{"compound": "C10H11ClN2OS", "space_group": "P-1, triclinic", "method": "r2SCAN+rVV10 shifted to the HSE06 gap", "photon energy at which the direct absorption coefficient reaches 1 μm⁻¹ [eV]": 4.11, "calculated excess of the optical onset over the energy gap [eV]": 0.09, "photon energy at which the direct absorption coefficient reaches 10 μm⁻¹ [eV]": 4.55, "α at 589 nm (direct transitions only) [per μm]": 0.00, "ideal solar cell efficiency for a 0.5 μm thick absorber with direct absorption only [%]": 0.0}
{"compound": "Ba3Ca2Ge2N6", "space_group": "C2/c, monoclinic", "method": "r2SCAN shifted to the HSE06 gap", "photon energy at which the direct absorption coefficient reaches 1 μm⁻¹ [eV]": 3.22, "calculated excess of the optical onset over the energy gap [eV]": 0.61, "photon energy at which the direct absorption coefficient reaches 10 μm⁻¹ [eV]": 3.62, "α at 589 nm (direct transitions only) [per μm]": 0.00, "ideal solar cell efficiency for a 0.5 μm thick absorber with direct absorption only [%]": 2.7}
{"compound": "CuMgCl3", "space_group": "P21/m, monoclinic", "method": "r2SCAN+rVV10 shifted to the HSE06 gap", "photon energy at which the direct absorption coefficient reaches 1 μm⁻¹ [eV]": 4.15, "calculated excess of the optical onset over the energy gap [eV]": 0.34, "photon energy at which the direct absorption coefficient reaches 10 μm⁻¹ [eV]": 6.13, "α at 589 nm (direct transitions only) [per μm]": 0.00, "ideal solar cell efficiency for a 0.5 μm thick absorber with direct absorption only [%]": 0.1}
{"compound": "NaAlBr4", "space_group": "Pnma", "method": "r2SCAN+rVV10 shifted to the HSE06 gap", "photon energy at which the direct absorption coefficient reaches 1 μm⁻¹ [eV]": 5.73, "calculated excess of the optical onset over the energy gap [eV]": 0.22, "photon energy at which the direct absorption coefficient reaches 10 μm⁻¹ [eV]": 6.54, "α at 589 nm (direct transitions only) [per μm]": 0.00, "ideal solar cell efficiency for a 0.5 μm thick absorber with direct absorption only [%]": 0.0}
{"compound": "12R-PbI2", "space_group": "R-3m, rhombohedral", "method": "r2SCAN+rVV10 shifted to the HSE06 gap", "photon energy at which the direct absorption coefficient reaches 1 μm⁻¹ [eV]": 3.27, "calculated excess of the optical onset over the energy gap [eV]": 0.33, "photon energy at which the direct absorption coefficient reaches 10 μm⁻¹ [eV]": 3.68, "α at 589 nm (direct transitions only) [per μm]": 0.00, "ideal solar cell efficiency for a 0.5 μm thick absorber with direct absorption only [%]": 3.0}
{"compound": "low-BaSi2O5", "method": "r2SCAN shifted to the HSE06 gap", "photon energy at which the direct absorption coefficient reaches 1 μm⁻¹ [eV]": 6.96, "calculated excess of the optical onset over the energy gap [eV]": 0.35, "photon energy at which the direct absorption coefficient reaches 10 μm⁻¹ [eV]": 8.15, "α at 589 nm (direct transitions only) [per μm]": 0.00, "ideal solar cell efficiency for a 0.5 μm thick absorber with direct absorption only [%]": 0.0}
{"compound": "CaCuCo2F8", "space_group": "Cmmm", "method": "r2SCAN+U shifted to the HSE06 gap", "photon energy at which the direct absorption coefficient reaches 1 μm⁻¹ [eV]": 3.74, "calculated excess of the optical onset over the energy gap [eV]": 0.43, "photon energy at which the direct absorption coefficient reaches 10 μm⁻¹ [eV]": 4.82, "α at 589 nm (direct transitions only) [per μm]": 0.00, "ideal solar cell efficiency for a 0.5 μm thick absorber with direct absorption only [%]": 0.5}
{"compound": "Fr3H2Cl", "space_group": "P-3m1", "method": "r2SCAN+rVV10 shifted to the HSE06 gap", "photon energy at which the direct absorption coefficient reaches 1 μm⁻¹ [eV]": 3.51, "calculated excess of the optical onset over the energy gap [eV]": 0.20, "photon energy at which the direct absorption coefficient reaches 10 μm⁻¹ [eV]": 3.85, "α at 589 nm (direct transitions only) [per μm]": 0.00, "ideal solar cell efficiency for a 0.5 μm thick absorber with direct absorption only [%]": 1.2}
{"compound": "KNaHfS3", "space_group": "C2/m, monoclinic", "method": "r2SCAN shifted to the HSE06 gap", "photon energy at which the direct absorption coefficient reaches 1 μm⁻¹ [eV]": 3.52, "calculated excess of the optical onset over the energy gap [eV]": 0.34, "photon energy at which the direct absorption coefficient reaches 10 μm⁻¹ [eV]": 3.65, "α at 589 nm (direct transitions only) [per μm]": 0.00, "ideal solar cell efficiency for a 0.5 μm thick absorber with direct absorption only [%]": 1.1}
{"compound": "RbSc(CO3)2", "space_group": "C2/c", "method": "r2SCAN shifted to the HSE06 gap", "photon energy at which the direct absorption coefficient reaches 1 μm⁻¹ [eV]": 6.16, "calculated excess of the optical onset over the energy gap [eV]": 0.47, "photon energy at which the direct absorption coefficient reaches 10 μm⁻¹ [eV]": 6.62, "α at 589 nm (direct transitions only) [per μm]": 0.00, "ideal solar cell efficiency for a 0.5 μm thick absorber with direct absorption only [%]": 0.0}
{"compound": "La2O2S", "space_group": "P63/mmc, hexagonal", "method": "r2SCAN shifted to the HSE06 gap", "photon energy at which the direct absorption coefficient reaches 1 μm⁻¹ [eV]": 4.25, "calculated excess of the optical onset over the energy gap [eV]": 0.35, "photon energy at which the direct absorption coefficient reaches 10 μm⁻¹ [eV]": 4.77, "α at 589 nm (direct transitions only) [per μm]": 0.00, "ideal solar cell efficiency for a 0.5 μm thick absorber with direct absorption only [%]": 0.0}
{"compound": "Rb(NH3)2Br", "space_group": "C2/c", "method": "r2SCAN+rVV10 shifted to the HSE06 gap", "photon energy at which the direct absorption coefficient reaches 1 μm⁻¹ [eV]": 5.53, "calculated excess of the optical onset over the energy gap [eV]": 0.15, "photon energy at which the direct absorption coefficient reaches 10 μm⁻¹ [eV]": 6.56, "α at 589 nm (direct transitions only) [per μm]": 0.00, "ideal solar cell efficiency for a 0.5 μm thick absorber with direct absorption only [%]": 0.0}
{"compound": "KTlMnCl4", "space_group": "P21/m, monoclinic", "method": "r2SCAN+U+rVV10 shifted to the HSE06 gap", "photon energy at which the direct absorption coefficient reaches 1 μm⁻¹ [eV]": 5.14, "calculated excess of the optical onset over the energy gap [eV]": 0.05, "photon energy at which the direct absorption coefficient reaches 10 μm⁻¹ [eV]": 5.34, "α at 589 nm (direct transitions only) [per μm]": 0.00, "ideal solar cell efficiency for a 0.5 μm thick absorber with direct absorption only [%]": 0.0}
{"compound": "BaCl2·H2O", "space_group": "Pnma, orthorhombic", "method": "r2SCAN shifted to the HSE06 gap", "photon energy at which the direct absorption coefficient reaches 1 μm⁻¹ [eV]": 6.69, "calculated excess of the optical onset over the energy gap [eV]": 0.08, "photon energy at which the direct absorption coefficient reaches 10 μm⁻¹ [eV]": 7.32, "α at 589 nm (direct transitions only) [per μm]": 0.00, "ideal solar cell efficiency for a 0.5 μm thick absorber with direct absorption only [%]": 0.0}
{"compound": "C15H8ClNO2", "space_group": "P-1, triclinic", "method": "r2SCAN+rVV10 shifted to the HSE06 gap", "photon energy at which the direct absorption coefficient reaches 1 μm⁻¹ [eV]": 3.33, "calculated excess of the optical onset over the energy gap [eV]": 0.07, "photon energy at which the direct absorption coefficient reaches 10 μm⁻¹ [eV]": 3.41, "α at 589 nm (direct transitions only) [per μm]": 0.00, "ideal solar cell efficiency for a 0.5 μm thick absorber with direct absorption only [%]": 2.0}
{"compound": "CsLiY2S4", "space_group": "Cmcm, orthorhombic", "method": "r2SCAN+rVV10 shifted to the HSE06 gap", "photon energy at which the direct absorption coefficient reaches 1 μm⁻¹ [eV]": 3.31, "calculated excess of the optical onset over the energy gap [eV]": 0.43, "photon energy at which the direct absorption coefficient reaches 10 μm⁻¹ [eV]": 3.90, "α at 589 nm (direct transitions only) [per μm]": 0.00, "ideal solar cell efficiency for a 0.5 μm thick absorber with direct absorption only [%]": 2.1}
{"compound": "ThCl4", "space_group": "I41/a", "method": "r2SCAN+rVV10 shifted to the HSE06 gap", "photon energy at which the direct absorption coefficient reaches 1 μm⁻¹ [eV]": 5.52, "calculated excess of the optical onset over the energy gap [eV]": 0.12, "photon energy at which the direct absorption coefficient reaches 10 μm⁻¹ [eV]": 5.66, "α at 589 nm (direct transitions only) [per μm]": 0.00, "ideal solar cell efficiency for a 0.5 μm thick absorber with direct absorption only [%]": 0.0}
{"compound": "Na2ScInBr6", "space_group": "R3, rhombohedral", "method": "r2SCAN+rVV10 shifted to the HSE06 gap", "photon energy at which the direct absorption coefficient reaches 1 μm⁻¹ [eV]": 3.35, "calculated excess of the optical onset over the energy gap [eV]": 0.11, "photon energy at which the direct absorption coefficient reaches 10 μm⁻¹ [eV]": 3.36, "α at 589 nm (direct transitions only) [per μm]": 0.00, "ideal solar cell efficiency for a 0.5 μm thick absorber with direct absorption only [%]": 1.8}
{"compound": "EuBi(PO4)2", "space_group": "I-4m2", "method": "r2SCAN shifted to the HSE06 gap", "photon energy at which the direct absorption coefficient reaches 1 μm⁻¹ [eV]": 2.85, "calculated excess of the optical onset over the energy gap [eV]": 0.05, "photon energy at which the direct absorption coefficient reaches 10 μm⁻¹ [eV]": 3.01, "α at 589 nm (direct transitions only) [per μm]": 0.00, "ideal solar cell efficiency for a 0.5 μm thick absorber with direct absorption only [%]": 6.2}
{"compound": "Ag2Si2O5", "space_group": "Pbcn, orthorhombic", "method": "r2SCAN shifted to the HSE06 gap", "photon energy at which the direct absorption coefficient reaches 1 μm⁻¹ [eV]": 3.42, "calculated excess of the optical onset over the energy gap [eV]": 0.55, "photon energy at which the direct absorption coefficient reaches 10 μm⁻¹ [eV]": 5.38, "α at 589 nm (direct transitions only) [per μm]": 0.00, "ideal solar cell efficiency for a 0.5 μm thick absorber with direct absorption only [%]": 1.7}
{"compound": "KTlTcCl6", "space_group": "P-31c, trigonal", "method": "r2SCAN+rVV10 shifted to the HSE06 gap", "photon energy at which the direct absorption coefficient reaches 1 μm⁻¹ [eV]": 2.84, "calculated excess of the optical onset over the energy gap [eV]": 0.03, "photon energy at which the direct absorption coefficient reaches 10 μm⁻¹ [eV]": 2.94, "α at 589 nm (direct transitions only) [per μm]": 0.00, "ideal solar cell efficiency for a 0.5 μm thick absorber with direct absorption only [%]": 6.4}
{"compound": "Ba3PbO4", "space_group": "C2/m, monoclinic", "method": "r2SCAN shifted to the HSE06 gap", "photon energy at which the direct absorption coefficient reaches 1 μm⁻¹ [eV]": 4.00, "calculated excess of the optical onset over the energy gap [eV]": 0.90, "photon energy at which the direct absorption coefficient reaches 10 μm⁻¹ [eV]": 4.12, "α at 589 nm (direct transitions only) [per μm]": 0.00, "ideal solar cell efficiency for a 0.5 μm thick absorber with direct absorption only [%]": 0.0}
{"compound": "C16H17BrO4", "space_group": "P21, monoclinic", "method": "r2SCAN+rVV10 shifted to the HSE06 gap", "photon energy at which the direct absorption coefficient reaches 1 μm⁻¹ [eV]": 4.41, "calculated excess of the optical onset over the energy gap [eV]": 0.00, "photon energy at which the direct absorption coefficient reaches 10 μm⁻¹ [eV]": 4.41, "α at 589 nm (direct transitions only) [per μm]": 0.00, "ideal solar cell efficiency for a 0.5 μm thick absorber with direct absorption only [%]": 0.0}
{"compound": "C10H5F4MnO2", "space_group": "P-1, triclinic", "method": "r2SCAN+rVV10 shifted to the HSE06 gap", "photon energy at which the direct absorption coefficient reaches 1 μm⁻¹ [eV]": 4.77, "calculated excess of the optical onset over the energy gap [eV]": 0.00, "photon energy at which the direct absorption coefficient reaches 10 μm⁻¹ [eV]": 5.73, "α at 589 nm (direct transitions only) [per μm]": 0.00, "ideal solar cell efficiency for a 0.5 μm thick absorber with direct absorption only [%]": 0.0}
{"compound": "Rb3Sr2RuO6", "space_group": "C2/m", "method": "r2SCAN shifted to the HSE06 gap", "photon energy at which the direct absorption coefficient reaches 1 μm⁻¹ [eV]": 3.12, "calculated excess of the optical onset over the energy gap [eV]": 0.08, "photon energy at which the direct absorption coefficient reaches 10 μm⁻¹ [eV]": 3.21, "α at 589 nm (direct transitions only) [per μm]": 0.00, "ideal solar cell efficiency for a 0.5 μm thick absorber with direct absorption only [%]": 2.3}
{"compound": "Fr3PuF7", "space_group": "Cm, monoclinic", "method": "r2SCAN shifted to the HSE06 gap", "photon energy at which the direct absorption coefficient reaches 1 μm⁻¹ [eV]": 6.12, "calculated excess of the optical onset over the energy gap [eV]": 2.19, "photon energy at which the direct absorption coefficient reaches 10 μm⁻¹ [eV]": 6.62, "α at 589 nm (direct transitions only) [per μm]": 0.00, "ideal solar cell efficiency for a 0.5 μm thick absorber with direct absorption only [%]": 0.0}
{"compound": "Sr2Fe3O3Se2", "space_group": "Pbam, orthorhombic", "method": "r2SCAN shifted to the HSE06 gap", "photon energy at which the direct absorption coefficient reaches 1 μm⁻¹ [eV]": 3.23, "calculated excess of the optical onset over the energy gap [eV]": 0.01, "photon energy at which the direct absorption coefficient reaches 10 μm⁻¹ [eV]": 3.29, "α at 589 nm (direct transitions only) [per μm]": 0.00, "ideal solar cell efficiency for a 0.5 μm thick absorber with direct absorption only [%]": 2.7}
{"compound": "Ca3(PO4)2", "space_group": "P21/c, monoclinic", "method": "r2SCAN shifted to the HSE06 gap", "photon energy at which the direct absorption coefficient reaches 1 μm⁻¹ [eV]": 7.40, "calculated excess of the optical onset over the energy gap [eV]": 1.03, "photon energy at which the direct absorption coefficient reaches 10 μm⁻¹ [eV]": 8.08, "α at 589 nm (direct transitions only) [per μm]": 0.00, "ideal solar cell efficiency for a 0.5 μm thick absorber with direct absorption only [%]": 0.0}
{"compound": "CdZn(SCN)4", "space_group": "I-4, tetragonal", "method": "r2SCAN shifted to the HSE06 gap", "photon energy at which the direct absorption coefficient reaches 1 μm⁻¹ [eV]": 4.86, "calculated excess of the optical onset over the energy gap [eV]": 0.18, "photon energy at which the direct absorption coefficient reaches 10 μm⁻¹ [eV]": 4.98, "α at 589 nm (direct transitions only) [per μm]": 0.00, "ideal solar cell efficiency for a 0.5 μm thick absorber with direct absorption only [%]": 0.0}
{"compound": "AlAm3O6", "space_group": "Cmc21, orthorhombic", "method": "r2SCAN shifted to the HSE06 gap", "photon energy at which the direct absorption coefficient reaches 1 μm⁻¹ [eV]": 2.77, "calculated excess of the optical onset over the energy gap [eV]": 0.14, "photon energy at which the direct absorption coefficient reaches 10 μm⁻¹ [eV]": 2.87, "α at 589 nm (direct transitions only) [per μm]": 0.00, "ideal solar cell efficiency for a 0.5 μm thick absorber with direct absorption only [%]": 7.0}
{"compound": "RbPb3Cl7", "space_group": "C2/m, monoclinic", "method": "r2SCAN+rVV10 shifted to the HSE06 gap", "photon energy at which the direct absorption coefficient reaches 1 μm⁻¹ [eV]": 4.30, "calculated excess of the optical onset over the energy gap [eV]": 0.26, "photon energy at which the direct absorption coefficient reaches 10 μm⁻¹ [eV]": 4.48, "α at 589 nm (direct transitions only) [per μm]": 0.00, "ideal solar cell efficiency for a 0.5 μm thick absorber with direct absorption only [%]": 0.0}
{"compound": "RbKGeSeS2", "space_group": "C2/m", "method": "r2SCAN+rVV10 shifted to the HSE06 gap", "photon energy at which the direct absorption coefficient reaches 1 μm⁻¹ [eV]": 3.35, "calculated excess of the optical onset over the energy gap [eV]": 0.49, "photon energy at which the direct absorption coefficient reaches 10 μm⁻¹ [eV]": 4.09, "α at 589 nm (direct transitions only) [per μm]": 0.00, "ideal solar cell efficiency for a 0.5 μm thick absorber with direct absorption only [%]": 1.7}